r2SCAN predicts that beta-germanium nitride in P6_3/m has a specific heat (300 K) of 0.421 J/g·K.